Calculated properties

Within PBE+D3(BJ), WMoSe4 (Pmmn) is found to have a unit cell volume (12 atoms) of 237.6 Å³ and a volume per atom of 19.80 Å³.
Within r²SCAN, LiAgGa (P63/mmc) is found to have a unit cell volume (Z = 2) of 98.10 Å³.
Within r²SCAN, Mn2C (I4/m) is found to have a unit cell volume of 283.0 Å³, a number of atoms in the cell of 24 and a volume per atom of 11.79 Å³.
Li2CdCl4 (Cmmm) was studied in r²SCAN, where its unit cell volume (Z = 2) equals 290.9 Å³ and its volume per atom equals 20.78 Å³.
LaSi3 (Pm-3m) was studied in LDA, where its unit cell volume (4 atoms) equals 75.36 Å³ and its volume per atom equals 18.84 Å³.
Within r²SCAN, Mg3Pt3SnSb2 (Imm2) is found to have a unit cell volume (Z = 2) of 373.7 Å³ and a volume per atom of 20.76 Å³.
Within PET-OMat-S (machine-learned potential), MoCr2Al (Fm-3m) is found to have a unit cell volume (Z = 4) of 219.6 Å³ and a volume per atom of 13.72 Å³.
Within SCAN+rVV10, Nb4CuGa (I422) is found to have a unit cell volume of 195.2 Å³ and a number of atoms in the cell of 12.
Within PET-MAD-S 1.6 (machine-learned potential), SiTiN2 (P4/nmm) is found to have a unit cell volume of 70.57 Å³ and a number of atoms in the cell of 8.
Within SevenNet-0 (machine-learned potential), LiBi3O8 (C2/m) is found to have a unit cell volume (24 atoms) of 365.1 Å³.
Within PET-OMat-S (machine-learned potential), Al4NP2As (R3m) is found to have a unit cell volume (hexagonal axes, Z = 3) of 449.5 Å³.
Rb2PdAs2 (Cmcm) was studied in rMS-RPBEl, where its unit cell volume equals 669.0 Å³, its number of formula units Z equals 4 and its volume per atom equals 33.45 Å³.
claudetite (arsenious oxide) (P21/c) was studied in PBE+D3(BJ), where its unit cell volume equals 313.7 Å³, its number of atoms in the cell equals 20 and its volume per atom equals 15.68 Å³.
Within MACE-MPA-0 (machine-learned potential), Sb3AlGa2P2As4 (Cm) is found to have a unit cell volume of 592.6 Å³ and a number of formula units Z of 2.
Within B1WC, ZnHgTe2 (P3m1) is found to have a unit cell volume (4 atoms) of 123.4 Å³.
Within optB88-vdW, TaMoNb4W6 (I4/mmm) is found to have a unit cell volume (24 atoms) of 403.8 Å³ and a volume per atom of 16.82 Å³.
Mn2Al3 (P4132) was studied in r²SCAN, where its unit cell volume equals 279.4 Å³ and its number of atoms in the cell equals 20.
Within r²SCAN, SrB3C3 (Pm-3n) is found to have a unit cell volume of 115.8 Å³ and a number of formula units Z of 2.
Within r²SCAN+U, AgNiF3 (Cmcm) is found to have a unit cell volume (Z = 4) of 241.4 Å³.
BaNd2FeO5 (I4/mcm) was studied in r²SCAN+U, where its unit cell volume equals 538.2 Å³ and its number of atoms in the cell equals 36.
Bi2SeS2 (Pnma) was studied in r²SCAN+rVV10, where its unit cell volume (Z = 4) equals 532.4 Å³ and its volume per atom equals 26.62 Å³.
monoclinic zirconium(IV) molybdate (C2/c) was studied in PBEsol, where its unit cell volume equals 568.8 Å³ and its number of formula units Z equals 4.
lanthanum hexaboride (Pm-3m) was studied in r²SCAN, where its unit cell volume equals 71.58 Å³, its number of atoms in the cell equals 7 and its volume per atom equals 10.23 Å³.
divanadium nitride (R-3m) was studied in r²SCAN, where its unit cell volume (hexagonal axes) equals 94.71 Å³ and its number of atoms in the cell equals 9.